Simulation summary

Within PET-OMAD-S (machine-learned potential), Ga5AsSb4 (Cm) is found to have a unit cell volume (20 atoms) of 545.1 Å³.
Within r2SCAN, YAgGe<sub>2</sub> (yttrium silver germanide) (No. 123) is found to have a volume of the unit cell of 79.28 Å³, a number of atoms in the cell of 4 and a volume per atom of 19.82 Å³.
Within r2SCAN+rVV10, CsKSnI (cesium potassium tin iodide) (No. 216) is found to have a unit cell volume (Z = 16) of 3130 Å³ and a volume per atom of 48.90 Å³.
CrSi2 (I4/mmm) was studied in LAK, where its cell volume equals 70.60 Å³, its number of formula units Z equals 2 and its volume per atom equals 11.77 Å³.
Y<sub>2</sub>RuAlC (yttrium ruthenium aluminum carbide) (No. 123) was studied in r2SCAN, where its unit cell volume (Z = 1) equals 95.50 Å³.
Within HSEsol, SnHgCu2Te3Se (Cm, #8) is found to have a volume of the conventional unit cell of 446.4 Å³ and a number of atoms in the cell of 16.
Within PBE, Ti3TaSi8 (Cm) is found to have a volume of the unit cell (24 atoms) of 348.1 Å³ and a volume per atom of 14.50 Å³.
InGaAs<sub>2</sub> (indium gallium arsenide) (No. 43) was studied in MACE-MPA-0 (machine-learned potential), where its unit-cell volume equals 853.9 Å³ and its number of formula units Z equals 8.
Within r2SCAN+D4, In2PAs (R3m) is found to have a cell volume V (hexagonal axes) of 321.9 Å³ and a number of atoms in the cell of 12.
alpha-Cd<sub>3</sub>P<sub>2</sub> was studied in RPBE, where its cell volume V (40 atoms) equals 1018 Å³.
CaLa<sub>2</sub>TiO<sub>6</sub> (calcium lanthanum titanium oxide) (No. 14) was studied in PBE, where its cell volume equals 276.6 Å³ and its number of formula units Z equals 2.
Within r2SCAN+rVV10, PaOF3 (Pnma) is found to have a cell volume V of 323.2 Å³ and a number of formula units Z of 4.
Within PBEsol, the Nb-Mn-Zn compound Nb<sub>3</sub>Mn<sub>8</sub>Zn (No. 156) is found to have a cell volume (Z = 1) of 148.7 Å³ and a volume per atom of 12.40 Å³.
Within r2SCAN+rVV10, HoRh3Ge7 (R-3c) is found to have a cell volume V (hexagonal axes, 66 atoms) of 1089 Å³.
Within r2SCAN, MgGa4S7 (Pmn21) is found to have a unit cell volume of 570.0 Å³ and a number of atoms in the cell of 24.
Within r2SCAN, NiIn<sub>6</sub>Hf(BO<sub>3</sub>)<sub>8</sub> (No. 148) is found to have a conventional cell volume (hexagonal axes, Z = 3) of 1236 Å³.
Within PBE, laurite (RuS<sub>2</sub>) is found to have a unit cell volume of 179.9 Å³ and a number of formula units Z of 4.
Rb<sub>2</sub>Cd<sub>2</sub>O<sub>3</sub> (rubidium cadmium oxide) (No. 14) was studied in r2SCAN+rVV10, where its cell volume V (14 atoms) equals 266.8 Å³.
Within r2SCAN, LiBSnO<sub>4</sub> (No. 82) is found to have a unit-cell volume of 155.5 Å³ and a number of formula units Z of 2.
YBr (yttrium bromide) (No. 11) was studied in r2SCAN+D4, where its conventional cell volume equals 362.5 Å³ and its number of atoms in the cell equals 12.
Within r2SCAN+rVV10, BaEuI<sub>4</sub> (barium europium iodide) (No. 15) is found to have a cell volume V of 1083 Å³ and a number of formula units Z of 4.
LiAgCl<sub>2</sub> (lithium silver chloride) (No. 115) was studied in r2SCAN, where its conventional cell volume equals 93.56 Å³, its number of atoms in the cell equals 4 and its volume per atom equals 23.39 Å³.
ZnIn<sub>2</sub>O<sub>4</sub> (zinc indium oxide) (No. 139) was studied in PBEsol, where its unit cell volume (Z = 2) equals 166.3 Å³ and its volume per atom equals 11.88 Å³.
TaSi<sub>2</sub>CGe<sub>2</sub> (No. 156) was studied in PET-OMAD-S (machine-learned potential), where its unit cell volume equals 91.95 Å³, its number of formula units Z equals 1 and its volume per atom equals 15.32 Å³.